First-principles data

We ran r2SCAN, of the electrons alone, at long wavelengths on alpha-GeTe and found that its n_max − n_min is 0.746 and its RI is 6.072. As measured, it has a refractive index of 6 (distorted rock-salt, electronic part, low-frequency (long-wavelength) limit). When Ac3FeO6 (Cmc21) is calculated with HSE06 hybrid DFT, the theoretical smallest direct gap is 4.55 eV and the theoretical E_gap with SO coupling is 4.22 eV. When Cu2Ge4TiV (P4mm) is calculated with PET-OMAD-S (machine-learned potential), the bulk modulus K is 129 GPa. We ran r2SCAN+rVV10 on C4H17N2O12P3Zn2 (Pc) and found that its C11 is 72.4 GPa, its C12 is 26.7 GPa, its C13 is 37.8 GPa, its C22 is 52.3 GPa, its C23 is 27.4 GPa and its C33 is 59.4 GPa. When AgInLa2Ru (P21/m) is calculated with r2SCAN meta-GGA, the average QTAIM atomic volume of La is 25.0 Å3, the average QTAIM atomic volume of Ru is 24.4 Å3, the average QTAIM atomic volume of Ag is 30.6 Å3 and the average QTAIM atomic volume of In is 26.0 Å3. We ran r2SCAN+U on F6FeInRb (C2) and found that its E_hull is 36 meV atom⁻¹ and its volumetric mass density is 3.77 g/cm^3. When Br6LiMgSc (P-31c) is calculated with r2SCAN+rVV10, the cell volume per atom is 26.2 Å3/atom. We ran r2SCAN+U on hausmannite (Mn3O4) and found that its isochoric specific heat capacity (298 K) is 0.587 kJ/(kg K).